DFT results

crystal  symmetry  theory  first-neighbor distance r(Sc–P) [Å]  first-neighbor distance r(Ca–P) [Å]
ScCaP  I4/mmm  r²SCAN  2.83  2.97